| formula | symmetry | functional | unit cell volume [Å³] | number of atoms in the cell | volume per atom [Å³] |
|---|---|---|---|---|---|
| C54 TiSi2 | Fddd | r2SCANh | 332.4 | 24 | 13.85 |